First-principles data

LaIrSi3(001) [I4mm]
functional: RPBE
CH3 adsorption energy (RPBE): 0.72 eV